Simulation summary

KNaS in P6$_{3}$/mmc, #194 by DFT-r2SCAN -> unit cell volume 152.6 Å³, number of formula units Z 2